First-principles data

compound; symmetry; method; result
hexagonal Fe₂Ge; P6₃/mmc, no. 194; DFT (PBEsol); "conventional cell volume 69.87 Å³; number of formula units Z 2"
TiPt3Cu2; Cmmm; DFT-LDA; conventional cell volume (Z = 2) 160.8 Å³
orthorhombic CsDy₂Ag₃Te₅; Cmcm, no. 63; r2SCAN+rVV10; conventional cell volume (Z = 4) 1354 Å³
Heusler HfPd2Sn; Fm-3m; HISS+SOC; conventional cell volume (Z = 4) 279.9 Å³
Hf2Zr2C3; C2/m; DFT (r2SCAN); "conventional cell volume 204.5 Å³; number of atoms in the cell 14; volume per atom 14.61 Å³"
monoclinic Sr₂Ge₃O₈; C2/m, no. 12; DFT (r2SCAN); "conventional cell volume 328.6 Å³; number of atoms in the cell 26; volume per atom 12.64 Å³"
4H-silver; P6₃/mmc, no. 194; PET-OMat-S (machine-learned potential); conventional cell volume (4 atoms) 71.33 Å³
monoclinic Zr₄Te₅S; C2/m, no. 12; PET-OMAD-S (machine-learned potential); "conventional cell volume 507.1 Å³; number of formula units Z 2; volume per atom 25.35 Å³"
PdF2-type NiF2; Pa-3; r2SCAN+U; "conventional cell volume 121.7 Å³; number of formula units Z 4"
monoclinic NaSmP₂S₆; P2₁/c, no. 14; LAK; "conventional cell volume 908.8 Å³; number of atoms in the cell 40; volume per atom 22.72 Å³"
monoclinic Ba₂GaSnAs; P2₁/m, no. 11; DFT (r2SCAN); "conventional cell volume (Z = 2) 361.4 Å³; volume per atom 36.14 Å³"
monoclinic SnGe₃S₄; Pm, no. 6; DFT-LDA; "conventional cell volume 162.3 Å³; number of formula units Z 1"